Calculated properties

With r2SCAN+rVV10 with HSE06 band edges, we obtain for the gallium germanium telluride/molybdenum sulfide selenide vdW heterojunction an electron barrier from the lower sheet into the upper of 0.540 eV. Calculations on the lanthanum oxybromide/WTeS vdW heterojunction with r2SCAN+rVV10 with HSE06 band edges yield an electron barrier from the lower sheet into the upper of 2.01 eV. Calculations on the indium oxychloride/In2Se3-tet vdW heterojunction with r2SCAN+rVV10 with HSE06 band edges yield an electron barrier from the lower sheet into the upper of -0.472 eV. Calculations on the PbFI/WSi2N4 vdW heterojunction with r2SCAN+rVV10 with HSE06 band edges yield an electron barrier from the lower sheet into the upper of -1.221 eV.